DFT results

| Crystal | Symmetry | Case | Theory | Remark | Result | experiment |
|---|---|---|---|---|---|---|
| triclinic C10H8N2S | P-1, no. 2 | - | r2SCAN+rVV10 | - | average Bader volume per C atom 10.3 Å³; average Bader volume per H atom 6.1 Å³; average Bader volume per N atom 15.9 Å³; average Bader volume per S atom 25.6 Å³ | - |
| triclinic LiSrAl3N4 | P-1, no. 2 | - | r²SCAN | - | formation energy -1.35 eV per atom | - |
| Ti3NiAl2N | Fd-3m | - | r²SCAN | - | square root of the per-axis mean-square displacement (MSD) of Ti at 298 K 0.060 Å; square root of the per-axis mean-square displacement (MSD) of Ni at 298 K 0.067 Å; square root of the per-axis mean-square displacement (MSD) of Al at 298 K 0.063 Å; square root of the per-axis mean-square displacement (MSD) of N at 298 K 0.063 Å | - |
| monoclinic Ag5Br6 | C2/m, no. 12 | - | r2SCAN+rVV10 | - | orbital-resolved DOS at EF for Ag 4d (eV⁻¹ per Ag atom) 0.31; orbital-resolved DOS at EF for Br 4p (eV⁻¹ per Br atom) 0.41 | - |
| NaBa2IO6 | Fm-3m | electrons | HSE06 with spin–orbit coupling | - | absolute Seebeck coefficient S(T = 300 K) at doping level N = 1e+18 cm⁻³ -402 uV/K; absolute Seebeck coefficient S(T = 300 K) at doping level N = 1e+19 cm⁻³ -211 uV/K; absolute Seebeck coefficient S(T = 300 K) at doping level N = 1e+20 cm⁻³ -68 uV/K | - |
| hexagonal LaGa2 | P6/mmm, no. 191 | - | r²SCAN | - | computed band gap 0.00 eV | band gap 0 eV (a metal, no gap) |
| monoclinic Ag2HgGeTe3Se | Cm, no. 8 | - | r2SCAN+rVV10 | may be too low, without LO-TO splitting | frequency of the highest phonon mode 265 cm^-1 | - |
| monoclinic K2Pt(NO2)3Cl3 | P21/m, no. 11 | - | r²SCAN | - | energy above hull (E_hull) 5 meV per atom; cohesive energy per atom 3.73 eV per atom; ρ 3.20 g/cc; ΔEf with SOC -0.885 eV per atom | - |
| tetragonal Ba3Tb2O5Cl2 | I4/mmm, no. 139 | - | GW (G0W0@r2SCAN) | 4f levels left out | computed smallest direct band-gap energy Eg,dir 5.71 eV; Z(VBM) 0.77; spectral weight of the quasiparticle peak at the CBM 0.84 | - |
| monoclinic DyWO4Cl | C2/m, no. 12 | - | r²SCAN | - | highest polar longitudinal optical phonon frequency 1008 cm^-1 | - |
| zincblende ZnS | - | - | BEEF-vdW | - | elastic modulus C33 93.1 GPa; elastic modulus C44 45.7 GPa; elastic modulus C66 45.7 GPa | C44 44.83 GPa (zinc blende) |
| monoclinic W2Ni5Pt5 | C2/m, no. 12 | - | r²SCAN | - | volume-specific absorption cross-section σ_abs/V of a small sphere in H₂O (400–700 nm) 8.6 μm²/μm³; volume-specific absorption cross-section σ_abs/V of a small sphere in H₂O (700–1350 nm) 2.7 μm²/μm³ | - |